First-principles data

Q: What does HSE give for Tb3Ga5O12 (Ia-3d)?
A: The unit cell volume (Z = 8) is 1882 Å³.

Q: What does r²SCAN+U give for MgW4O12 (P1)?
A: The unit cell volume (Z = 2) is 422.3 Å³.

Task: estimate the GGA-PBEsol result for SrCaLi (P4/nmm).
Answer: unit cell volume 235.5 Å³, number of atoms in the cell 6 and volume per atom 39.26 Å³

Task: estimate the HSE06+D3 result for ZnIn2SnSb4 (I-42m).
Answer: unit cell volume (Z = 2) 507.8 Å³ and volume per atom 31.74 Å³